First-principles data

| formula | space group | method | remark | result |
|---|---|---|---|---|
| ZrPb2GeO6 | R3m, no. 160 | r2SCAN meta-GGA | - | total spin moment per formula unit 0.00 μB |
| Al2Co5Te3 | P-3m1, no. 164 | r2SCAN+rVV10 | the magnetic order is undecided | total spin moment per formula unit 3.25 μB |
| VCs6SiF14 | Cmmm, no. 65 | r2SCAN meta-GGA | another spin order may be lower | net moment 1.01 μB/formula unit |
| YGdO4 | Cm, no. 8 | PBEsol+SOC | another spin order may be lower | total magnetic moment 6.95 μB per formula unit |
| GaF2 | Pmma | r2SCAN+rVV10 | - | net moment per formula unit 0.00 μB |
| LiCrSe2 | Pnnm | r2SCAN meta-GGA | the magnetic order is undecided | net moment 3.0 μB/formula unit |
| Li3Na5O4 | P-42m, no. 111 | vdW-DF3-opt2 | - | magnetic moment per formula unit 0.00 μB |
| HfGaF7 | Pmna, no. 53 | r2SCAN+rVV10 | - | total magnetic moment 0.00 μB per formula unit |
| CaICl | P-3m1, no. 164 | r2SCAN+rVV10 | - | net magnetic moment 0.00 μB per formula unit |
| PuOI | P4/nmm, no. 129 | HSE06+D3(BJ) | other calculations of this phase find no net moment | net moment per formula unit 5.00 μB |
| IrCrTi2 | Fm-3m, no. 225 | WC | - | net moment per formula unit 0.57 μB |
| NaBaNiGa | Cmcm | r2SCAN meta-GGA | the magnetic order is undecided | total spin moment per formula unit 0.17 μB |
| PbSb2O6 | P-31m | r2SCAN+rVV10 | - | magnetic moment 0.00 μB/formula unit |
| BiCoBa2O6 | I4/mmm, no. 139 | PBE+U | - | magnetic moment 0.00 μB/formula unit |
| delafossite CrCuO2 | - | GGA-PBEsol | not the ground state | total spin moment 3.0 μB per formula unit |
| V2Cr3O10 | P1, no. 1 | r2SCAN+U | - | total moment μ_tot 8.00 μB per formula unit |
| Ir2HoP2 | I4/mmm, no. 139 | r2SCAN meta-GGA | 4f moments left out | total magnetic moment 0.00 μB per formula unit |
| Cd10P2O4S9F4 | P1, no. 1 | r2SCAN+rVV10 | - | magnetic moment per formula unit 0.00 μB |
| cubic Mn3Ga | Fm-3m | r2SCAN meta-GGA | not the ground state | magnetic moment 6.07 μB per formula unit |
| SnRu3 | P4/mmm, no. 123 | r2SCAN meta-GGA | the magnetic order is undecided | total magnetic moment 0.00 μB per formula unit |
| ReB2-type MnB2 | P63/mmc, no. 194 | GGA-PBEsol | - | magnetic moment per formula unit 0.00 μB |
| Th2AsON | I-4m2, no. 119 | HSE06 hybrid DFT | - | total spin moment 0.00 μB per formula unit |
| Rh2Cu3 | I4/mmm | r2SCAN+rVV10 | doubtful; another spin order may be lower | total spin moment per formula unit 1.68 μB |
| Cr3In3Fe2Hg4O16 | R-3m, no. 166 | r2SCAN+U | - | magnetic moment 0.00 μB/formula unit |
| MnFe7N2 | P4/mmm | GGA-PBE | another spin order may be lower | magnetic moment 20.46 μB per formula unit |
| NaYPo2 | R-3m | r2SCAN+rVV10 | - | magnetic moment per formula unit 0.00 μB |
| Ni3Nb2Sb3 | Imm2, no. 44 | r2SCAN meta-GGA | - | net magnetic moment 0.00 μB/formula unit |
| VMnO2S2 | Pm, no. 6 | GGA-PBE | another spin order may be lower | magnetic moment 3.48 μB/formula unit |
| La3Sn5 | Cmcm | r2SCAN meta-GGA | - | net moment per formula unit 0.00 μB |
| BaPdIn6 | P4/mmm | r2SCAN meta-GGA | - | total spin moment 0.00 μB/formula unit |
| VHf3O8 | Amm2, no. 38 | GGA-PBE | another spin order may be lower | magnetic moment 1.00 μB/formula unit |
| RhSc3B2 | Pnma, no. 62 | r2SCAN meta-GGA | the magnetic order is undecided | total magnetic moment 0.79 μB/formula unit |